Simulation summary

formula	space group	system	functional	remark	WF [eV]
tetragonal Co2PtNi2Al5 (101)	P4/mmm, tetragonal	5.5 Å film	DFT-HSE06	doubtful	4.16
hexagonal Ta5Al3C (10-11)	P63/mcm, hexagonal	outermost layer a half layer of TaAl, subsurface Ta2C	DFT-r2SCAN	-	4.09
tetragonal RhPdBi4 (101)	P4/mmm, tetragonal	3.9 Å film	HSE12s	-	4.36
hexagonal Zr3NiRhPdAl3 (10-10)	P-6, hexagonal	outermost layer a half layer of Al, subsurface ZrNiAl, Al and Rh	DFT-r2SCAN	-	4.23
Ti2Mn3Ge	P63/mmc	(11-20) surface	DFT-r2SCAN	-	3.96
tetragonal La4Bi2O (101)	I4/mmm, tetragonal	outermost layer LaO, subsurface La	r2SCAN+rVV10	-	2.36
La4AsSe3	I4/mmm	(101) surface, ending in LaSe over LaAs	r2SCAN+rVV10	-	2.39
hexagonal Ta2Mn3Ru (11-20)	P63/mmc, hexagonal	-	DFT-r2SCAN	-	4.17
NiBe	Pm-3m	(110) surface, no spin	DFT-r2SCAN	-	5.21
tetragonal YZr4Ru5 (101)	P4/mmm, tetragonal	9.6 Å film	r2SCAN+rVV10	-	3.63
triclinic Co13Ir2 (11-2)	P-1, triclinic	outermost layer Co13Ir2, subsurface Co13Ir2	DFT-r2SCAN	-	5.11
orthorhombic MgCo6AsP3 (122)	Amm2, orthorhombic	outermost layer P, subsurface AsP	DFT-r2SCAN	-	4.57
tetragonal SrPd2Al9 (110)	I41/amd, tetragonal	outermost layer a half layer of SrAl, subsurface 2 Al	DFT-r2SCAN	-	3.82
tetragonal SrCu3O4 (100)	P4/mmm, tetragonal	outermost layer a half layer of SrCu, subsurface 2 O	DFT-r2SCAN	-	2.39
orthorhombic La2Ag3Ga (001)	Pmm2, orthorhombic	outermost layer La, subsurface Ag	DFT-r2SCAN	-	2.60
rhombohedral Zr5C4O (10-110)	R-3m, rhombohedral	outermost layer Zr5C4O, subsurface Zr5C4O	DFT-r2SCAN	-	3.01
trigonal FeCoAl (10-10)	P3m1, trigonal	outermost layer a half layer of FeAl, subsurface FeCo	DFT-r2SCAN	-	4.53
tetragonal RhIn2 (110)	P4/mmm, tetragonal	outermost layer a half layer of In, subsurface Rh	DFT-r2SCAN	-	3.91
monoclinic La2BC (201)	C2/m, monoclinic	-	DFT-r2SCAN	-	2.69
orthorhombic Dy3Fe2Si3 (021)	Cmcm, orthorhombic	outermost layer Dy, subsurface Si, Si and DyFe	DFT-r2SCAN	-	3.23
tetragonal ordered Sn0.25Ge0.75 (101)	P-4m2, tetragonal	outermost layer Ge, subsurface Ge and SnGe	DFT-r2SCAN	-	4.82
Y6C2NTe3	C2/m	(010) surface, 11.3 Å film	DFT-r2SCAN	-	3.15
tetragonal TiW2 (001)	I4/mmm, tetragonal	9.5 Å film	DFT-PBEsol	-	4.17
rhombohedral Ba3Rh2RuO9 (01-12)	R3m, rhombohedral	outermost layer BaO, subsurface Rh	DFT-r2SCAN	-	3.12
tetragonal Sc4SiTe3 (100)	I4/mmm, tetragonal	11.4 Å film	DFT-r2SCAN	-	3.42
Y2SnC	R-3m	(11-20) surface, 5.4 Å film	DFT-HSE06	-	2.74
trigonal TiNb3C2As2 (11-20)	P3m1, trigonal	4.9 Å film	DFT-HSE06	-	4.13
cubic Ca19In8N7 (100)	Fm-3m, cubic	outermost layer 5 Ca, subsurface In4N	DFT-r2SCAN	-	3.03
Ti2TaNbC4	P4mm	(110) surface, 11.0 Å film	DFT-HSE06	-	3.65
HfNi2Al5	I4/mmm	(116) surface, no spin	DFT-r2SCAN	-	4.26
monoclinic MnIr5 (001)	P2/m, monoclinic	-	DFT-r2SCAN	-	5.32
RbMg4Mn6O15	Im-3m	(310) surface, ending in MnO2 (out of Mn2O2) over O	DFT-r2SCAN	-	4.14